First-principles data

According to r²SCAN+rVV10, Ba8P5At [I-4] has a main component Vzz of the EFG tensor at At of 8.01 ×10²¹ V/m² and an EFG asymmetry parameter η at the At site of 0.00.
According to r²SCAN, Sr2AtO6H [P1] has a main component Vzz of the EFG tensor at At of 21.1 ×10²¹ V/m², an EFG asymmetry parameter η at the At site of 0.43, a main component Vzz of the EFG tensor at H of 3.61 ×10²¹ V/m², an EFG asymmetry parameter η at the H site of 0.04, a H NQCC (absolute value) of 0.249 MHz and a highest-frequency H NQR line of 0.189 MHz.
At the r²SCAN level, rhombohedral intermetallic LaScCu2 [No. 166] shows a main component Vzz of the EFG tensor at La of -1.12 ×10²¹ V/m², an EFG asymmetry parameter η at the La site of 0.00, a La NQCC (absolute value) of 5.60 MHz, a highest-frequency La NQR line of 1.20 MHz, a main component Vzz of the EFG tensor at Sc of 7.97 ×10²¹ V/m² and an EFG asymmetry parameter η at the Sc site of 0.00.
At the r²SCAN+rVV10 level, orthorhombic ZrIBr2 [No. 40] shows a main component Vzz of the EFG tensor at Zr of -12.0 ×10²¹ V/m², an EFG asymmetry parameter η at the Zr site of 0.07, a Zr NQCC (absolute value) of 50.9 MHz, a highest-frequency Zr NQR line of 15.3 MHz, a main component Vzz of the EFG tensor at I of -16.0 ×10²¹ V/m² and an EFG asymmetry parameter η at the I site of 0.96.
At the r²SCAN+rVV10 level, rhombohedral La8NTe3S3 [No. 166] shows a main component Vzz of the EFG tensor at N of 0.06 ×10²¹ V/m², an EFG asymmetry parameter η at the N site of 0.00, a N NQCC (absolute value) of 0.029 MHz, a highest-frequency N NQR line of 0.022 MHz, a main component Vzz of the EFG tensor at Te of -3.82 ×10²¹ V/m² and an EFG asymmetry parameter η at the Te site of 0.43.
At the r²SCAN level, tetragonal YNi2As2 (yttrium nickel arsenide) [No. 129] shows a main component Vzz of the EFG tensor at Y of 0.15 ×10²¹ V/m² and an EFG asymmetry parameter η at the Y site of 0.00.
According to r²SCAN, tetragonal Ni7InSb2 (nickel indium antimonide) [No. 139] has a main component Vzz of the EFG tensor at In of -2.89 ×10²¹ V/m², an EFG asymmetry parameter η at the In site of 0.00, an In NQCC (absolute value) of 54.0 MHz, a highest-frequency In NQR line of 9.00 MHz, a main component Vzz of the EFG tensor at Sb of -7.78 ×10²¹ V/m² and an EFG asymmetry parameter η at the Sb site of 0.00.
According to r²SCAN+U, monoclinic FeV2O4 (iron vanadium oxide) [No. 15] has a main component Vzz of the EFG tensor at Fe of 17.8 ×10²¹ V/m² and an EFG asymmetry parameter η at the Fe site of 0.27.
According to r²SCAN+rVV10, monoclinic CuI2Cl [No. 11] has a main component Vzz of the EFG tensor at Cu of -4.98 ×10²¹ V/m², an EFG asymmetry parameter η at the Cu site of 0.15, a Cu NQCC (absolute value) of 26.5 MHz, a highest-frequency Cu NQR line of 13.3 MHz, a main component Vzz of the EFG tensor at I of 114 ×10²¹ V/m² and an EFG asymmetry parameter η at the I site of 0.39.
At the r²SCAN+rVV10 level, orthorhombic intermetallic Cs2NaScBi2 [No. 72] shows a main component Vzz of the EFG tensor at Bi of 20.5 ×10²¹ V/m², an EFG asymmetry parameter η at the Bi site of 0.15, a Bi NQCC (absolute value) of 209 MHz and a highest-frequency Bi NQR line of 34.8 MHz.
According to r²SCAN, monoclinic Ba3Bi2(PO4)4 [No. 15] has a main component Vzz of the EFG tensor at Bi of -37.6 ×10²¹ V/m², an EFG asymmetry parameter η at the Bi site of 0.59, a Bi NQCC (absolute value) of 384 MHz and a highest-frequency Bi NQR line of 62.2 MHz.
At the r²SCAN level, Fe2CoGaC [C2/m] shows a main component Vzz of the EFG tensor at Ga of 2.12 ×10²¹ V/m², an EFG asymmetry parameter η at the Ga site of 0.29, a Ga NQCC (absolute value) of 8.76 MHz, a highest-frequency Ga NQR line of 4.45 MHz, a main component Vzz of the EFG tensor at C of -0.30 ×10²¹ V/m² and an EFG asymmetry parameter η at the C site of 0.43.
At the r²SCAN level, tetragonal intermetallic LaAu3Ga4 [No. 123] shows a main component Vzz of the EFG tensor at La of 10.8 ×10²¹ V/m², an EFG asymmetry parameter η at the La site of 0.00, a La NQCC (absolute value) of 53.9 MHz, a highest-frequency La NQR line of 11.6 MHz, a main component Vzz of the EFG tensor at Ga of -2.60 ×10²¹ V/m² and an EFG asymmetry parameter η at the Ga site of 0.16.
At the r²SCAN+rVV10 level, orthorhombic GdZnInSe3 (gadolinium zinc indium selenide) [No. 63] shows a main component Vzz of the EFG tensor at Gd of 5.52 ×10²¹ V/m², an EFG asymmetry parameter η at the Gd site of 0.12, a Gd NQCC (absolute value) of 170 MHz, a highest-frequency Gd NQR line of 85.0 MHz, a main component Vzz of the EFG tensor at Zn of -3.11 ×10²¹ V/m² and an EFG asymmetry parameter η at the Zn site of 0.26.
At the r²SCAN+U+rVV10 level, rhombohedral CsCo2PdBr8 (cesium cobalt palladium bromide) [No. 148] shows a main component Vzz of the EFG tensor at Cs of 6.05 ×10²¹ V/m², an EFG asymmetry parameter η at the Cs site of 0.24, a Cs NQCC (absolute value) of 0.502 MHz, a highest-frequency Cs NQR line of 0.107 MHz, a main component Vzz of the EFG tensor at Co of -1.36 ×10²¹ V/m² and an EFG asymmetry parameter η at the Co site of 0.55.
At the r²SCAN+rVV10 level, tetragonal K2TlVTe4 (potassium thallium vanadium telluride) [No. 121] shows a main component Vzz of the EFG tensor at K of -1.76 ×10²¹ V/m², an EFG asymmetry parameter η at the K site of 0.12, a K NQCC (absolute value) of 2.56 MHz, a highest-frequency K NQR line of 1.28 MHz, a main component Vzz of the EFG tensor at Tl of -9.85 ×10²¹ V/m² and an EFG asymmetry parameter η at the Tl site of 0.00.
According to r²SCAN, monoclinic RbCa(NH2)3 [No. 15] has a main component Vzz of the EFG tensor at Rb of 6.73 ×10²¹ V/m², an EFG asymmetry parameter η at the Rb site of 0.18, a Rb NQCC (absolute value) of 21.7 MHz, a highest-frequency Rb NQR line of 10.9 MHz, a main component Vzz of the EFG tensor at Ca of -2.96 ×10²¹ V/m² and an EFG asymmetry parameter η at the Ca site of 0.37.
According to r²SCAN, triclinic intermetallic MnFe4Ga [No. 2] has a main component Vzz of the EFG tensor at Mn of 2.00 ×10²¹ V/m², an EFG asymmetry parameter η at the Mn site of 0.68, a Mn NQCC (absolute value) of 16.0 MHz, a highest-frequency Mn NQR line of 4.46 MHz, a main component Vzz of the EFG tensor at Ga of -1.17 ×10²¹ V/m² and an EFG asymmetry parameter η at the Ga site of 0.62.
According to r²SCAN, orthorhombic LaNiGe2 (lanthanum nickel germanide) [No. 63] has a main component Vzz of the EFG tensor at La of -3.41 ×10²¹ V/m², an EFG asymmetry parameter η at the La site of 0.73, a La NQCC (absolute value) of 17.0 MHz, a highest-frequency La NQR line of 3.43 MHz, a main component Vzz of the EFG tensor at Ni of 1.67 ×10²¹ V/m² and an EFG asymmetry parameter η at the Ni site of 0.86.
According to r²SCAN, Ti2TaP2 [P4/mbm] has a main component Vzz of the EFG tensor at Ti of 2.48 ×10²¹ V/m², an EFG asymmetry parameter η at the Ti site of 0.12, a Ti NQCC (absolute value) of 14.8 MHz, a highest-frequency Ti NQR line of 3.17 MHz, a main component Vzz of the EFG tensor at Ta of -6.80 ×10²¹ V/m² and an EFG asymmetry parameter η at the Ta site of 0.00.
At the r²SCAN level, KNbS2 [P63/mmc] shows a main component Vzz of the EFG tensor at K of -5.03 ×10²¹ V/m², an EFG asymmetry parameter η at the K site of 0.00, a K NQCC (absolute value) of 7.33 MHz, a highest-frequency K NQR line of 3.67 MHz, a main component Vzz of the EFG tensor at Nb of -4.08 ×10²¹ V/m² and an EFG asymmetry parameter η at the Nb site of 0.00.
According to r²SCAN+rVV10, rhombohedral Y2SiBr2 [No. 166] has a main component Vzz of the EFG tensor at Y of 1.04 ×10²¹ V/m², an EFG asymmetry parameter η at the Y site of 0.00, a main component Vzz of the EFG tensor at Si of -0.35 ×10²¹ V/m², an EFG asymmetry parameter η at the Si site of 0.00, a main component Vzz of the EFG tensor at Br of -1.98 ×10²¹ V/m² and an EFG asymmetry parameter η at the Br site of 0.00.
At the r²SCAN+rVV10 level, PbSn3Se4 [Cmmm] shows a main component Vzz of the EFG tensor at Pb of -0.46 ×10²¹ V/m² and an EFG asymmetry parameter η at the Pb site of 0.58.
At the r²SCAN level, HfZrO4 (hafnium zirconium oxide) [No. 4] shows a main component Vzz of the EFG tensor at Hf of 10.6 ×10²¹ V/m², an EFG asymmetry parameter η at the Hf site of 0.99, a Hf NQCC (absolute value) of 864 MHz, a highest-frequency Hf NQR line of 166 MHz, a main component Vzz of the EFG tensor at Zr of 4.10 ×10²¹ V/m² and an EFG asymmetry parameter η at the Zr site of 0.95.
At the r²SCAN level, orthorhombic intermetallic BaCa10Mg2 [No. 69] shows a main component Vzz of the EFG tensor at Ba of -2.12 ×10²¹ V/m², an EFG asymmetry parameter η at the Ba site of 0.51, a Ba NQCC (absolute value) of 12.1 MHz, a highest-frequency Ba NQR line of 6.29 MHz, a main component Vzz of the EFG tensor at Mg of 0.59 ×10²¹ V/m² and an EFG asymmetry parameter η at the Mg site of 0.40.
At the r²SCAN level, tetragonal SrAg2P4O12 [No. 125] shows a main component Vzz of the EFG tensor at P of -7.80 ×10²¹ V/m² and an EFG asymmetry parameter η at the P site of 0.64.
According to r²SCAN, BeSiO3 [Ibam] has a main component Vzz of the EFG tensor at Si of 1.84 ×10²¹ V/m² and an EFG asymmetry parameter η at the Si site of 0.04.
At the r²SCAN level, orthorhombic Ni12AlB5 (nickel aluminum boride) [No. 71] shows a main component Vzz of the EFG tensor at Al of -1.28 ×10²¹ V/m², an EFG asymmetry parameter η at the Al site of 0.58, an Al NQCC (absolute value) of 4.53 MHz and a highest-frequency Al NQR line of 1.28 MHz.
According to r²SCAN+rVV10, BaAgAsTe3 [P21/m] has a main component Vzz of the EFG tensor at Ag of 2.31 ×10²¹ V/m², an EFG asymmetry parameter η at the Ag site of 0.41, a main component Vzz of the EFG tensor at Ba of 5.08 ×10²¹ V/m², an EFG asymmetry parameter η at the Ba site of 0.24, a Ba NQCC (absolute value) of 29.0 MHz and a highest-frequency Ba NQR line of 14.6 MHz.
According to r²SCAN+U+rVV10, monoclinic RbMgMnCl6 (rubidium magnesium manganese chloride) [No. 5] has a main component Vzz of the EFG tensor at Rb of -3.54 ×10²¹ V/m², an EFG asymmetry parameter η at the Rb site of 0.25, a Rb NQCC (absolute value) of 11.4 MHz, a highest-frequency Rb NQR line of 5.77 MHz, a main component Vzz of the EFG tensor at Mg of 0.73 ×10²¹ V/m² and an EFG asymmetry parameter η at the Mg site of 0.88.
According to r²SCAN, orthorhombic intermetallic ScNiIn2 [No. 63] has a main component Vzz of the EFG tensor at Sc of -2.48 ×10²¹ V/m², an EFG asymmetry parameter η at the Sc site of 0.85, a Sc NQCC (absolute value) of 13.2 MHz, a highest-frequency Sc NQR line of 2.61 MHz, a main component Vzz of the EFG tensor at Ni of 2.22 ×10²¹ V/m² and an EFG asymmetry parameter η at the Ni site of 0.83.
According to r²SCAN, orthorhombic Cu2TeSeS2 [No. 36] has a main component Vzz of the EFG tensor at Se of 43.5 ×10²¹ V/m², an EFG asymmetry parameter η at the Se site of 0.30, a main component Vzz of the EFG tensor at S of 14.5 ×10²¹ V/m², an EFG asymmetry parameter η at the S site of 0.20, a S NQCC (absolute value) of 24.3 MHz and a highest-frequency S NQR line of 12.2 MHz.